| crystal | space group | case | method | remark | result | expt. |
|---|---|---|---|---|---|---|
| NaSr2AlP3 | C2/m | - | DFT-r2SCAN | - | electron density-of-states effective mass 1.2 mₑ; effective density of states in the conduction band at 300 K 3.5e+19 per cm³; energy separation between the two lowest conduction bands 0.84 eV; valence-band hole effective mass 0.55 mₑ; density of states effective mass of holes 1.1 mₑ; valence band effective density of states Nv at 300 K 2.8e+19 per cm³ | - |
| Cs3Mo2O7Br | P63/mmc, No. 194 | - | DFT-r2SCAN | - | root-mean-square displacement of cesium along the c axis at 298 K 0.138 Å; rms vibrational amplitude of cesium in a direction perpendicular to c at 298 K 0.158 Å; root-mean-square displacement of molybdenum along the c axis at 298 K 0.103 Å; rms vibrational amplitude of molybdenum in a direction perpendicular to c at 298 K 0.133 Å; root-mean-square displacement of oxygen along the c axis at 298 K 0.149 Å; rms vibrational amplitude of oxygen in a direction perpendicular to c at 298 K 0.177 Å | - |
| NaAuNpTe3 | Cmcm | - | r2SCAN+rVV10 | - | E_hull 41 meV atom⁻¹; energy of cohesion 3.77 eV atom⁻¹; density 7.86 g/cm³; DFT+SOC formation energy -0.865 eV atom⁻¹ | - |
| NaBi | P4/mmm | - | PBEsol + spin-orbit coupling | - | superconducting energy gap 0.056 meV; λL 43 nm; coherence length ξ 2600 nm; Sommerfeld constant γ including the electron-phonon factor (1 + λ) 2.2 mJ/(K² mol of formula units); N(EF) for both spins 0.31 per eV per atom; ħΩ_p 5.6 eV | - |
| GaPSeS3 | P1, No. 1 | N_Se center, in the growth limit that most favours this defect | r2SCAN with HSE06 band edges | further charges may be stable | charge-state +1 formation energy (EF at the VB maximum) 2.80 eV; charge-state 0 formation energy (EF at the VB maximum) 2.57 eV; charge-state -1 formation energy (EF at the VB maximum) 3.40 eV | - |
| Pb3Mg3(TeO6)(PO4)2 | P321, No. 150 | conduction-band electrons | r2SCAN + spin-orbit coupling | - | Seebeck coefficient α for a doping density of 1e+18/cm³ at 900 K -572 μV/K; Seebeck coefficient α for a doping density of 1e+19/cm³ at 900 K -374 μV/K; Seebeck coefficient α for a doping density of 1e+20/cm³ at 900 K -187 μV/K; Seebeck coefficient α for a doping density of 1e+21/cm³ at 900 K -40 μV/K | - |
| Ga2O3 | R3m | -1% biaxial strain in the (0001) plane | BEEF-vdW | - | calculated minimum vertical band gap 1.877 eV | unstrained Ga2O3 (β, C2/m): smallest direct gap 4.9 eV (ARPES) |
| monoclinic MoO2 | P21/c | - | r2SCANh | - | Mo spin moment 0.48 μB | - |